DFT results

Na3Tl3PuI8 (R-3m) | r2SCAN+U | E_above_hull 18 meV atom⁻¹ | D_calc 5.22 g/cm^3